Simulation summary

## a-Sc$_{2}$O$_{3}$, $\mathrm{H_{O}}$
hybrid DFT (HSE06) results
remark: this method failed its lab check; a learned potential made the glass
site-to-site spread (1σ) of the (+1/0) transition level above the valence band maximum: 0.14 eV
site-to-site spread (1σ) of the (0/-1) transition level above the valence band maximum: 0.10 eV
site-to-site spread (1σ) of the (+1/-1) transition level above the valence band maximum: 0.09 eV

## K4Ce3ScS8 in R-3m
r²SCAN+rVV10 results
electron occupation of the 3p subshell per potassium atom: 6.0
VBM-referenced center of mass of the occupied K 3p partial DOS: -14.59 eV
electron occupation of the 5d subshell per cerium atom: 1.7
electron occupation of the 4f subshell per cerium atom: 1.2
VBM-referenced center of mass of the occupied Ce 4f partial DOS: -0.33 eV
electron occupation of the 3d subshell per scandium atom: 1.5

## YMnCrO5 in No. 14
hybrid DFT (HSE06) results
magnitude of the largest Mn magnetic moment within atomic spheres: 3.26 Bohr magnetons
magnitude of the largest Cr magnetic moment within atomic spheres: 1.78 Bohr magnetons

## Fe5CoRh2 in I4/mmm
DFT (r2SCAN) results
nearest-neighbour Fe–Co distance: 2.49 angstrom
nearest-neighbour spacing d(Fe–Fe): 2.49 angstrom
nearest-neighbour Fe–Rh distance: 2.57 angstrom

## trigonal TlBiZnCl$_{6}$ in #163
r²SCAN+rVV10 results
electric field gradient V$_{zz}$ at Zn: -0.38 ×10²¹ V/m²
asymmetry parameter of the electric field gradient at Zn: 0.00
magnitude of e²qQ/h at the Zn site: 1.12 MHz
highest nuclear quadrupole resonance frequency of zinc: 0.336 MHz
electric field gradient V$_{zz}$ at Cl: -9.00 ×10²¹ V/m²
asymmetry parameter of the electric field gradient at Cl: 0.47

## CaMgPtIn in Cmc21
DFT (r2SCAN) results
bulk modulus: 64 GPa

## Co13Ir2 in P-1
DFT (r2SCAN) results
net magnetic moment μ: 1.8 μB per atom

## Sc2ZrC2 in R-3m
DFT (r2SCAN) results
avg. Bader vol. (Sc): 17.4 Å^3
avg. Bader vol. (Zr): 11.8 Å^3
avg. Bader vol. (C): 17.4 Å^3